Calculated properties

| formula | symmetry | method | result |
|---|---|---|---|
| In2TlAlSbAs3 | Cm | GGA-PBEsol | cell volume (16 atoms) 459.4 Å³; volume per atom 28.71 Å³ |
| BST 50/50 (BaSrTi₂O₆) | P4/mmm | rev-vdW-DF2 | cell volume V (10 atoms) 124.7 Å³ |
| Ca₂NiPdNH | Pmmm | r²SCAN | unit cell volume 90.06 Å³; number of formula units Z 1; volume per atom 15.01 Å³ |
| TaAl₅C₄Si₂ | P3̄m1 | DFT-LDA | unit-cell volume (Z = 1) 142.3 Å³ |
| Y5TiZn6 | Immm | r²SCAN | cell volume 507.9 Å³; number of formula units Z 2 |
| CuCdI₃ | R3̄m | optB86b-vdW | unit cell volume (hexagonal axes, 30 atoms) 957.9 Å³ |
| carbon dioxide (CO₂) | P4₂/mnm | PW91 | cell volume (6 atoms) 58.72 Å³ |
| CaAuBi | P6₃mc | GGA-PBEsol | unit cell volume 152.4 Å³; number of atoms in the cell 6 |
| Y2GaGe | Amm2 | GGA-PBEsol | unit-cell volume (Z = 2) 180.2 Å³ |
| C₅H₉NOS | P2₁/c | r2SCAN+rVV10 | unit cell volume (68 atoms) 660.3 Å³; volume per atom 9.710 Å³ |
| InAl₃P₃Sb | Pmm2 | MACE-MPA-0 (machine-learned potential) | volume of the conventional unit cell 192.8 Å³; number of formula units Z 1; volume per atom 24.10 Å³ |
| La4AsTe3 | Cmmm | BEEF-vdW | volume of the conventional unit cell 536.9 Å³; number of formula units Z 2; volume per atom 33.56 Å³ |
| AuC₆F₅ | Cmcm | HSE06+D3 | unit cell volume 649.6 Å³; number of atoms in the cell 48 |
| CaMg₃F₈ | Pm3̄m | r²SCAN | cell volume 129.2 Å³; number of formula units Z 1; volume per atom 10.77 Å³ |
| cubic germanium(II) telluride | Fm3̄m | GGA-PBEsol | cell volume (8 atoms) 206.2 Å³ |
| Co5Al4Si | P4/mmm | GGA-PBEsol | volume of the unit cell 110.8 Å³; number of atoms in the cell 10 |